Ba2TeF2 (space group I4/mmm) | r2SCAN+rVV10 shifted to the HSE06 gap | refractive index at long wavelengths: 2.07 | electronic permittivity: 4.28 | refractive index at 589 nm: 2.17 | birefringence at long wavelengths: 0.083 | birefringence at 589 nm: 0.116 | Abbe number: 15
CdH2P2O7 (space group C2/c) | r2SCAN shifted to the HSE06 gap | refractive index at long wavelengths: 1.60 | electronic permittivity: 2.55 | refractive index at 589 nm: 1.61 | birefringence at long wavelengths: 0.067 | birefringence at 589 nm: 0.068 | Abbe number: 79
KLiMgS2 (space group C2/m) | r2SCAN shifted to the HSE06 gap | refractive index at long wavelengths: 1.86 | electronic permittivity: 3.47 | refractive index at 589 nm: 1.92 | birefringence at long wavelengths: 0.007 | birefringence at 589 nm: 0.008 | Abbe number: 23
bismuth arsenate (space group Pmn2_1) | r2SCAN shifted to the HSE06 gap | refractive index at long wavelengths: 2.04 | electronic permittivity: 4.17 | refractive index at 589 nm: 2.10 | birefringence at long wavelengths: 0.024 | birefringence at 589 nm: 0.018 | Abbe number: 25 [experiment: BiAsO4 (tetrarooseveltite, scheelite type, I41/a): refractive index = 2.2 (at 589 nm, mean index)]
C12H8P8 (space group P-1) | r2SCAN+rVV10 shifted to the HSE06 gap | refractive index at long wavelengths: 2.25 | electronic permittivity: 5.06 | refractive index at 589 nm: 2.38 | birefringence at long wavelengths: 0.198 | birefringence at 589 nm: 0.225 | Abbe number: 12
Sr2MgIrO6 (space group Fm-3m) | r2SCAN shifted to the HSE06 gap | refractive index at long wavelengths: 2.49 | electronic permittivity: 6.18 | refractive index at 589 nm: 3.32 | onset of direct absorption at 1 per μm: 2.17 eV | calculated onset above band gap: 0.79 eV | onset of direct absorption at 10 per μm: 2.27 eV
RbSbH2Br8 (space group P-1) | r2SCAN+rVV10 shifted to the HSE06 gap | refractive index at long wavelengths: 1.91 | electronic permittivity: 3.63 | refractive index at 589 nm: 2.14 | birefringence at long wavelengths: 0.087 | birefringence at 589 nm: 0.257 | onset of direct absorption at 1 per μm: 2.19 eV
BiSiTe3 (space group R-3) | r2SCAN shifted to the HSE06 gap + SOC | refractive index at long wavelengths: 4.11 | electronic permittivity: 16.9 | refractive index at 589 nm: 4.05 | birefringence at long wavelengths: 0.517 | birefringence at 589 nm: 0.835 | onset of direct absorption at 1 per μm: 0.67 eV
LiBa3Ru2O9 (space group Cmcm) | r2SCAN shifted to the HSE06 gap | refractive index at long wavelengths: 3.12 | electronic permittivity: 9.71 | refractive index at 589 nm: 3.36 | birefringence at long wavelengths: 1.129 | birefringence at 589 nm: 0.987 | onset of direct absorption at 1 per μm: 0.76 eV
MgTaVO6 (space group P42nm) | r2SCAN shifted to the HSE06 gap | refractive index at long wavelengths: 2.51 | electronic permittivity: 6.28 | refractive index at 589 nm: 2.76 | birefringence at long wavelengths: 0.060 | birefringence at 589 nm: 0.033 | onset of direct absorption at 1 per μm: 2.69 eV
Li5PaO5 (space group C2/m) | r2SCAN shifted to the HSE06 gap + SOC | refractive index at long wavelengths: 1.78 | electronic permittivity: 3.16 | refractive index at 589 nm: 1.81 | birefringence at long wavelengths: 0.035 | birefringence at 589 nm: 0.038 | Abbe number: 40
Rb3La2PuS6 (space group C2/m) | r2SCAN+rVV10 shifted to the HSE06 gap | refractive index at long wavelengths: 2.04 | electronic permittivity: 4.17 | refractive index at 589 nm: 2.11 | birefringence at long wavelengths: 0.121 | birefringence at 589 nm: 0.147 | Abbe number: 20
Cs3La2BiSe6 (space group C2/m) | r2SCAN shifted to the HSE06 gap + SOC | refractive index at long wavelengths: 2.47 | electronic permittivity: 6.08 | refractive index at 589 nm: 2.76 | birefringence at long wavelengths: 0.146 | birefringence at 589 nm: 0.239 | onset of direct absorption at 1 per μm: 2.74 eV
Ba2TaN3 (space group Cmcm) | r2SCAN shifted to the HSE06 gap | refractive index at long wavelengths: 2.35 | electronic permittivity: 5.52 | refractive index at 589 nm: 2.50 | birefringence at long wavelengths: 0.128 | birefringence at 589 nm: 0.127 | onset of direct absorption at 1 per μm: 2.97 eV
CuAl2AsSe2 (space group I-4m2) | r2SCAN shifted to the HSE06 gap | refractive index at long wavelengths: 2.61 | electronic permittivity: 6.80 | refractive index at 589 nm: 2.81 | birefringence at long wavelengths: 0.050 | birefringence at 589 nm: 0.112 | onset of direct absorption at 1 per μm: 1.95 eV
SrCa2TeO6 (space group R-3) | r2SCAN shifted to the HSE06 gap | refractive index at long wavelengths: 1.79 | electronic permittivity: 3.21 | refractive index at 589 nm: 1.81 | birefringence at long wavelengths: 0.008 | birefringence at 589 nm: 0.008 | Abbe number: 49
LuOsH5 (space group Cmcm) | r2SCAN shifted to the HSE06 gap | refractive index at long wavelengths: 2.73 | electronic permittivity: 7.46 | refractive index at 589 nm: 2.95 | birefringence at long wavelengths: 0.264 | birefringence at 589 nm: 0.482 | onset of direct absorption at 1 per μm: 2.67 eV
Rb2MgI2Cl2 (space group I4/mmm) | r2SCAN shifted to the HSE06 gap + SOC | refractive index at long wavelengths: 1.78 | electronic permittivity: 3.18 | refractive index at 589 nm: 1.82 | birefringence at long wavelengths: 0.043 | birefringence at 589 nm: 0.051 | Abbe number: 31
Mg3PN (space group Pnma) | r2SCAN shifted to the HSE06 gap | refractive index at long wavelengths: 2.72 | electronic permittivity: 7.37 | refractive index at 589 nm: 2.97 | birefringence at long wavelengths: 0.016 | birefringence at 589 nm: 0.022 | onset of direct absorption at 1 per μm: 2.52 eV
Ca2MnTaO6 (space group P2_1/c) | r2SCAN+U shifted to the HSE06 gap | refractive index at long wavelengths: 2.12 | electronic permittivity: 4.51 | refractive index at 589 nm: 2.24 | birefringence at long wavelengths: 0.059 | birefringence at 589 nm: 0.086 | onset of direct absorption at 1 per μm: 2.47 eV
YBiIrO6 (space group P-31c) | r2SCAN shifted to the HSE06 gap | refractive index at long wavelengths: 3.36 | electronic permittivity: 11.3 | refractive index at 589 nm: 2.05 | birefringence at long wavelengths: 0.176 | birefringence at 589 nm: 0.067 | onset of direct absorption at 1 per μm: 1.11 eV
KTlCr2O8 (space group P-3) | r2SCAN shifted to the HSE06 gap | refractive index at long wavelengths: 2.06 | electronic permittivity: 4.26 | refractive index at 589 nm: 2.16 | birefringence at long wavelengths: 0.051 | birefringence at 589 nm: 0.055 | Abbe number: 14
Ba5O(PO4)3 (space group P6_3/m) | r2SCAN shifted to the HSE06 gap | refractive index at long wavelengths: 1.66 | electronic permittivity: 2.75 | refractive index at 589 nm: 1.68 | birefringence at long wavelengths: 0.013 | birefringence at 589 nm: 0.017 | Abbe number: 39
K2YbCdAs2 (space group P-4m2) | r2SCAN+rVV10 shifted to the HSE06 gap | refractive index at long wavelengths: 2.79 | electronic permittivity: 7.77 | refractive index at 589 nm: 2.55 | birefringence at long wavelengths: 0.217 | birefringence at 589 nm: 0.072 | onset of direct absorption at 1 per μm: 1.15 eV